Computed values

PBEsol run on orthorhombic Sc2AgCuS4 [P2221], periodic 2/2 multilayer finished: ΔEf = -1.1 eV/atom
r²SCAN+U run on MgZn2MnO4 [I-42m] finished: Bader partial charge averaged over Mg sites = 1.73 e, Bader partial charge averaged over Zn sites = 1.26 e, Bader partial charge averaged over Mn sites = 1.43 e, Bader partial charge averaged over O sites = -1.42 e
r²SCAN+rVV10 run on orthorhombic PTeCl9 [Ima2] finished: E_nonpolar − E_polar = 22.7 meV atom⁻¹
r²SCAN with HSE06 band edges run on α-Zn2V2O7 [C2/c], interstitial H, in the growth that favours it most finished: formation energy at the VBM for charge state +1 = -2.08 eV, formation energy at the VBM for charge state 0 = 0.65 eV
PBEsol run on hexagonal ZnLaSi [P63/mmc] (remark: without LO-TO splitting) finished: top zone-centre optical mode = 332 1/cm
r²SCAN+rVV10 run on orthorhombic nickel monosilicide (001) on orthorhombic zirconia(100) (remark: this method failed a lab check: work of separation) finished: ideal work of separation = 1.61 J m⁻²
r2SCAN run on orthorhombic Co2Cr [Cmcm], under biaxial strain of -2% in the (001) plane finished: average DOS within approximately ±0.2 eV of the Fermi level = 1.046 states/eV per atom, E(ε) − E(0) = 16.65 meV atom⁻¹, mean biaxial stress (tension positive) = -13.63 GPa
r²SCAN+rVV10 run on BaMnSe2 [P21/c] finished: second-order elastic constant C46 = 2.4 GPa
r2SCAN run on KPb2F5 [Cmcm] finished: electron effective mass m* = 1.10 m0
r²SCAN+rVV10 run on orthorhombic CuDyBaTe3 [Cmcm], T = 300 K finished: lattice thermal conductivity κL = 1.6 W m⁻¹ K⁻¹, isotopically pure lattice thermal conductivity = 1.6 W m⁻¹ K⁻¹, polycrystalline lattice thermal conductivity (100 nm grain size) = 1.2 W m⁻¹ K⁻¹, lattice thermal diffusivity = 1.2 mm²/s, constant-volume heat capacity = 1.32 MJ/(m³ K), Cv-weighted anharmonic phonon linewidth as % of frequency = 2.4
r2SCAN run on tetragonal Co5CrP [P4/mmm] finished: electric field gradient Vzz at Cr = -0.43 ×10²¹ V/m², electric field gradient asymmetry η at the chromium nucleus = 0.00, abs(CQ) for Cr = 1.56 MHz, frequency of the uppermost Cr NQR line = 0.780 MHz, electric field gradient Vzz at P = 2.26 ×10²¹ V/m², electric field gradient asymmetry η at the phosphorus nucleus = 0.00
HSE06+BSE run on rhombohedral P2O3 (phosphorus(III) oxide) [R3m] finished: EB of the lowest-lying direct exciton = 1.624 eV, energy of the lowest optically active exciton = 4.035 eV, refractive index n at 589 nm with electron-hole interaction = 1.861
r²SCAN+rVV10 run on orthorhombic Sc2S2ICl [Pmm2] finished: electron effective mass parallel to the layers = 1.7 m0, density of states effective mass for electrons = 2.9 m0, effective DOS Nc (T = 300 K) = 1.2e+20 per cm³, splitting between the lowest and second-lowest conduction bands = 0.03 eV, hole effective mass = 0.56 m0, in-plane hole mass = 0.38 m0
r²SCAN+rVV10 run on SrCaAg2Sb2 [P-3m1] finished: electric field gradient Vzz at Sr = 0.35 ×10²¹ V/m², electric field gradient asymmetry η at the strontium nucleus = 0.00, abs(CQ) for Sr = 2.61 MHz, frequency of the uppermost Sr NQR line = 0.434 MHz, electric field gradient Vzz at Ca = 0.22 ×10²¹ V/m², electric field gradient asymmetry η at the calcium nucleus = 0.00
r2SCAN run on tetragonal GaPt5Mn [P4/mmm] finished: D(EF) = 0.69 per eV per atom
r2SCAN run on Hf0.61La0.39O1.597N0.139 glass (remark: a learned potential made the glass) finished: static relative permittivity εr = 21.6
r2SCAN run on tetragonal InZnMg2(100) surface [P4/mmm], top layer 2 Mg, then ZnIn finished: WF = 3.6 eV
r²SCAN+U run on TaMoO4 [I41md], (100) surface, ending in O over TaMoO2 finished: local magnetic moment of the topmost Mo atoms = 1.60 μ_B
r²SCAN+rVV10 run on monoclinic C8H8CuN14O4 [P21/c] finished: atomic volume = 10 Å³/atom
r2SCAN run on monoclinic Cd2La3As6 [C2/m] finished: second-order elastic constant C11 = 113 GPa, second-order elastic constant C12 = 44.5 GPa, second-order elastic constant C13 = 42.9 GPa, second-order elastic constant C22 = 143 GPa, second-order elastic constant C23 = 33.1 GPa, second-order elastic constant C33 = 138 GPa
r²SCAN+rVV10 run on Sc3Sb2Te [Immm] finished: crystal density = 5.57 g/cc, energy relative to competing phases = 14 meV atom⁻¹, atomization energy per atom = 4.68 eV/atom, density of states at the Fermi level = 0.37 per eV per atom
r²SCAN+rVV10 run on monoclinic In2Mg2NaCl7 [C2/m] finished: E_hull = 80 meV atom⁻¹, atomization energy per atom = 3.34 eV/atom, crystal density = 2.97 g/cc
revTPSS run on trigonal CuCoAlIr [P3m1] finished: average DOS within approximately ±0.2 eV of the Fermi level = 0.869 states/eV per atom, average band velocity magnitude at EF = 2.547 10⁵ m/s, spin polarization around the Fermi energy = -12.11 %, maximum atom-resolved spin moment = 1.230 μ_B
HSEsol run on rhombohedral CaGe3Se4 [R3m] finished: calculated Eg = 1.0 eV
PET-OMat-S (machine-learned potential) run on orthorhombic InAu4Y [Cmmm] finished: lowest optical-branch frequency at the BZ center (negative for an imaginary mode) = 34.81 1/cm
HSE06 run on monoclinic ZnSrTeO5 [C2/c] finished: calculated Eg = 3.7 eV
r2SCAN run on PtCu5Au2 [I4/mmm] finished: K0 = 172 GPa
r²SCAN + SOC run on triclinic Sb3SeS3 [P-1], holes in the valence band (remark: The undoped crystal's own electrons and holes change the coefficient by 10 μV/K or more up to 10²¹ per cm³ at 300 K, up to 10²¹ at 600 K and up to 10²¹ at 900 K, and the second set's often at heavier doping and lower temperature too. Those values, of which some even have their sign reversed, hang on the overlap, and on giving electrons and holes the same relaxation time. r2SCAN can close a real gap. HSE06 gives these bands no gap) finished: Seebeck coefficient (1e+18 cm⁻³ doping, 900 K) = -5 μV K⁻¹, Seebeck coefficient (1e+19 cm⁻³ doping, 900 K) = -5 μV K⁻¹, Seebeck coefficient (1e+20 cm⁻³ doping, 900 K) = -6 μV K⁻¹, Seebeck coefficient (1e+21 cm⁻³ doping, 900 K) = -15 μV K⁻¹
MACE-MPA-0 (machine-learned potential) run on tetragonal CuIr3 [I4/mmm] finished: elastic stiffness constant C44 = 156.8 GPa, ν_VRH = 0.325, longitudinal wave velocity of the polycrystalline aggregate = 5.011 km/s, polycrystalline transverse sound velocity = 2.554 km/s, Debye temperature from elastic constants = 354.9 K
r2SCAN run on triclinic IrRh5Nb4 [P-1] finished: L* (CIELAB colour) = 82, CIELAB a* (+ red, − green) = 0.00, colour coordinate b* = 0.00, C* (CIELAB color) = 0.00
r²SCAN+U run on trigonal Ce2O3 (dicerium trioxide) [P-3m1] finished: average phonon frequency of the Ce atoms = 136 1/cm, average phonon frequency of the O atoms = 330 1/cm
r²SCAN+rVV10 run on Pnnm PtGe2(010) on F-43m GaP(110) (remark: this method failed a lab check: work of separation) finished: ideal work of separation = 1.33 J m⁻²